DFT results

crystal & symmetry & case & functional & remark & result \\
\hline
orthorhombic CoPZr & Pnma & (112) face, spin-restricted & r2SCAN+rVV10 & - & work function Φ 4.0 eV \\
monoclinic BrCl₃GaNa & Cm & ordering with Cm symmetry, 44% of pairs unlike & MACE-MPA-0 (machine-learned potential) & doubtful: it relaxed to a cell whose proportions differ from the given one's by over 8% & highest zone-center phonon frequency of the computed cell 365.9 1/cm; energy relative to the ordered P1 structure -3.736 meV atom⁻¹ \\